{"formula": "Zn4SeSTe2", "sg": "Ama2", "xc": "PBEsol+D3", "remark": "doubtful: it includes the strain energy of another functional's geometry", "E − E(I-4 ordering) [meV atom⁻¹]": 9.072}